Calculated properties

Crystal & Symmetry & Case & Theory & Remark & Result \\
\hline
Ti$_3$Ni$_4$Ge$_2$Si$_2$ & Immm, #71 & - & r²SCAN & - & plasma frequency 1.25 eV; rms Fermi velocity 2.69 ×10⁵ m/s; resistivity times mean free path 95.6 ×10⁻¹⁶ Ω m²; lowest plasma frequency 0.79 eV; highest plasma frequency 1.47 eV; resistivity times mean free path along best axis 72.1 ×10⁻¹⁶ Ω m² \\
SrRhIrSi$_2$ & I-4m2, #119 & - & r²SCAN & - & interband ε2 (0.5 eV) 15; interband ε2 (0.75 eV) 22; interband ε2 (1 eV) 22; interband ε2 (1.25 eV) 19; interband ε2 (1.5 eV) 18; interband ε2 (2 eV) 12 \\
GaSiO$_3$ & C2/c, #15 & spin polarisation off & r²SCAN & - & volume 11.2 Å³ per atom \\
Ca$_3$Ag$_3$Zn & C2/m, #12 & - & r²SCAN & - & resistivity times mean free path along worst axis 29.1 ×10⁻¹⁶ Ω m² \\
Li$_2$In$_2$GeS$_6$ & Cc, #9 & - & BEEF-vdW & - & energy of formation -0.80 eV per atom \\
Zn2Fe7O12 & I41/amd & - & r2SCAN+U & - & largest atomic moment 4.02 μB; magnetisation 1.33 T; lead of parallel spins over the best other order -45 meV per magnetic atom \\
Tb$_2$O$_2$S & P-3m1, #164 & T/K = 300 & r²SCAN & - & frequency below which heat is carried in 100 nm grains (50%) 92 cm-1; frequency below which heat is carried in 100 nm grains (90%) 183 cm-1 \\
Li$_3$Y$_3$ZrTe$_8$ & R-3m, #166 & - & r2SCAN+rVV10 & - & mean Bader basin volume (Li) 4.2 Å³; mean Bader basin volume (Y) 16.2 Å³; mean Bader basin volume (Zr) 15.3 Å³; mean Bader basin volume (Te) 45.8 Å³ \\
Zr$_3$IrPt$_2$Al$_3$ & P-62m, #189 & - & r²SCAN & - & mean interband ε2 from 800 to 2500 nm 39 \\
amorphous Si$_{30.9}$Ca$_{8.3}$B$_{4.3}$O$_{16.4}$N$_{40.1}$ & - & - & r2SCAN+rVV10 & a learned potential made the glass & electronic dielectric constant 3.55; static dielectric constant 8.92 \\
MgTaIr2 & Pmmm & - & r²SCAN & - & reflectance (450 nm) 49 %; reflectance (550 nm) 48 %; reflectance (633 nm) 50 %; reflectance (650 nm) 51 % \\
SrCu$_2$O$_2$ & I4$_1$/amd, #141 & point defect V$_\text{O}$, in the growth limit that most favours this defect & r2SCAN with HSE06 band edges & further charges may be stable & formation energy with Fermi level at valence band top (charge -4) 15.49 eV \\
CaMg14Sn & Amm2 & - & r²SCAN & - & plasma frequency 4.58 eV; rms Fermi velocity 6.69 ×10⁵ m/s; resistivity times mean free path 16.7 ×10⁻¹⁶ Ω m²; lowest plasma frequency 4.21 eV; highest plasma frequency 4.87 eV; resistivity times mean free path along best axis 15.1 ×10⁻¹⁶ Ω m² \\
Pd(111)/Al$_2$O$_3$(11−20) (corundum type) & - & - & r2SCAN+rVV10 with HSE06 band edges & - & electron barrier 3.75 eV \\
stannite Cu$_2$CdSnTe$_4$ & - & Te 3d photoelectron line, reference: NiTe2, in space group 164 & r²SCAN & - & binding energy from the valence band top 572.86 eV; binding energy shift 0.24 eV; initial state part of the shift -0.45 eV; screening part of the shift 0.69 eV \\
MgCrRh$_4$In$_2$ & P4/mmm, #123 & - & r²SCAN & - & states at the Fermi level 0.63 per eV per atom \\
C$_5$H$_8$ClNO$_3$ & P2$_1$2$_1$2$_1$, #19 & - & r2SCAN+rVV10 shifted to the HSE06 gap & - & onset of direct absorption at 1 per μm 6.17 eV; calculated onset above band gap 0.13 eV; onset of direct absorption at 10 per μm 6.30 eV; direct absorption at 589 nm 0.00 per μm; efficiency of an ideal solar cell 0.5 μm thick by direct absorption 0.0 % \\
Nb$_2$Se$_5$ & C2/c, #15 & - & GGA-PBEsol & - & volume 22.9 Å³ per atom \\
InGaN$_2$ & I-42d, #122 & - & HSE06 + spin-orbit coupling & - & undoped Seebeck coefficient (a, 900 K) -594 μV/K; undoped Seebeck coefficient (c, 900 K) -582 μV/K \\
CrRh$_9$Pt$_2$ & P4/mmm, #123 & - & r²SCAN & metallic, and in good metals electrons carry most of the heat & bulk over shear modulus 1.82; longitudinal sound speed 5.77 km/s; transverse sound speed 3.25 km/s; mean sound speed 3.61 km/s; Debye temperature 447 K; minimum lattice thermal conductivity 1.2 W/(m K) \\
tetragonal TiRh & - & - & r²SCAN & - & shear modulus 52 GPa \\
Cs$_2$Au$_2$Zn$_2$Te$_3$Se & Cm, #8 & - & HSE & - & density 6.009 g/cm³; mean distance to the nearest neighbour 2.788 Å; lattice constant a 14.60 Å; lattice constant b 6.690 Å; lattice constant c 7.093 Å; β of the conventional cell 92.72 ° \\
Ir$_2$HfGa & I4/mmm, #139 & - & r²SCAN & - & elastic constant (C11) 318 GPa; elastic constant (C12) 205 GPa; elastic constant (C13) 180 GPa; elastic constant (C33) 362 GPa; elastic constant (C44) 107 GPa; elastic constant (C66) 164 GPa \\
NiO$_6$SrTaY & F$\bar{4}$3m & - & SCAN+rVV10 & - & net moment 0.20 μB per atom \\